Calculated properties

At the r2SCAN+rVV10 level, Ag2PbHgCl6 (silver lead mercury chloride) [R3] shows a cell volume V (hexagonal axes, 30 atoms) of 771.0 Å³ and a volume per atom of 25.70 Å³. According to DFT (PBEsol), Sn2Mo2N5F5 [Pm] has a unit cell volume of 206.7 Å³ and a number of formula units Z of 1. At the DFT (r2SCAN) level, the La-Cu-Ga compound La2Cu2Ga [Immm] shows a unit cell volume (Z = 2) of 219.6 Å³ and a volume per atom of 21.96 Å³. At the hybrid DFT (HSE06) level, Sr2AuN (strontium gold nitride) [R3m] shows a unit cell volume (hexagonal axes) of 294.9 Å³ and a number of formula units Z of 3. According to CHGNet 0.3.0 (machine-learned potential), NiAs-type AlAs has a cell volume V (4 atoms) of 74.47 Å³. According to r2SCAN+U, MnSiO3 [R-3] has a unit cell volume (hexagonal axes, Z = 6) of 285.3 Å³. At the DFT (r2SCAN) level, InTaO2 (indium tantalum oxide) [Pmm2] shows a unit cell volume (Z = 20) of 1386 Å³. At the hybrid DFT (HSE06) level, Zn2Ge2Sb3P [C2] shows a volume of the unit cell of 419.4 Å³ and a number of formula units Z of 2. At the DFT (r2SCAN) level, GeSi2 [P21/m] shows a unit-cell volume (Z = 4) of 251.2 Å³. According to DFT (r2SCAN), FeV2S4 (iron vanadium sulfide) [C2/m] has a unit cell volume (14 atoms) of 232.7 Å³. According to HSE12, Fe2BiSbO8 [Immm] (remark: not the ground state) has a cell volume of 273.0 Å³, a number of formula units Z of 2 and a volume per atom of 11.37 Å³. At the DFT (r2SCAN) level, LiCo6P4 (lithium cobalt phosphide) [P-6m2] shows a volume of the unit cell of 120.1 Å³, a number of formula units Z of 1 and a volume per atom of 10.92 Å³. According to DFT (r2SCAN), the Y-Zn-Ga compound Y9Zn2Ga [Cmmm] has a conventional cell volume (Z = 2) of 680.7 Å³ and a volume per atom of 28.36 Å³. According to PBE+D3(BJ), NbReSe4 (niobium rhenium selenide) [P-6m2] has a cell volume V (Z = 1) of 120.5 Å³. At the DFT (PBEsol) level, Sn4SSe2Te [R3m] shows a cell volume (hexagonal axes) of 641.4 Å³ and a number of formula units Z of 3. According to TM, RbFeO6Cl [P312] has a unit cell volume of 122.1 Å³ and a number of atoms in the cell of 9. According to PET-OMat-S (machine-learned potential), VPdSi (vanadium palladium silicide) [P-62m] (remark: not the ground state) has a unit-cell volume (Z = 3) of 128.8 Å³. According to DFT (PBE), ReAg [Cmmm] has a volume of the conventional unit cell of 64.45 Å³, a number of formula units Z of 2 and a volume per atom of 16.11 Å³. According to SevenNet-l3i5 (machine-learned potential), MoP (molybdenum phosphide) [P-6m2] has a unit-cell volume of 29.20 Å³, a number of atoms in the cell of 2 and a volume per atom of 14.60 Å³. According to r2SCAN+rVV10, LiGaPo2 [P-4m2] has a unit cell volume of 127.8 Å³ and a number of formula units Z of 1. According to DFT (PBEsol), the W-Ru-Co-Cu compound WRuCoCu [Pmmm] has a volume of the unit cell of 50.15 Å³ and a number of atoms in the cell of 4. At the SOGGA11 level, In3Bi2 [P-3m1] shows a unit cell volume of 160.9 Å³ and a number of atoms in the cell of 5. At the DFT (PBEsol) level, ordered In0.5Ga0.5Sb [P4/nmm] shows a unit cell volume of 200.3 Å³ and a number of atoms in the cell of 8. According to hybrid DFT (HSE06), CaCoAuSi2 (calcium cobalt gold silicide) [I-4m2] has a conventional cell volume of 175.2 Å³ and a number of formula units Z of 2.